Simulation summary

r2SCAN, from the Fermi surface predicts that Ru₂Ge in Pnma, orthorhombic has a ⟨ωp⟩ of 3.43 eV.
r2SCAN, from the Fermi surface gives Li₂BaPt in R3m, rhombohedral a ⟨ωp⟩ of 2.05 eV.
r2SCAN, from the Fermi surface gives LuHfC₂ in R3̄m, rhombohedral a ⟨ωp⟩ of 6.31 eV.
r2SCAN+rVV10, from the Fermi surface predicts that LiMoO₃ in R3c, rhombohedral has a ⟨ωp⟩ of 4.58 eV.
r2SCAN, from the Fermi surface gives CuAg₂Zn₃ in P3̄m1, trigonal a ⟨ωp⟩ of 8.99 eV.
r2SCAN, from the Fermi surface gives AgAuZn₂ in P4/mmm, tetragonal a ⟨ωp⟩ of 9.14 eV.
r2SCAN, from the Fermi surface gives CoN in F-43m a ⟨ωp⟩ of 4.88 eV.
r2SCAN, from the Fermi surface gives KBa₃Zr₂Nb₂O₁₂ in P4̄m2, tetragonal a ⟨ωp⟩ of 2.54 eV.
r2SCAN+rVV10, from the Fermi surface gives CuBi in Pmma, orthorhombic a ⟨ωp⟩ of 4.85 eV.
r2SCAN, from the Fermi surface predicts that NpAl3 in Pm-3m has a ⟨ωp⟩ of 3.63 eV.
r2SCAN+rVV10, from the Fermi surface gives Au₂Hg in Immm, orthorhombic a ⟨ωp⟩ of 9.24 eV.